Ni₃Ge (space group P6₃/mmc); r2SCAN+SOC; unit cell volume (Z = 2): 88.24 Å³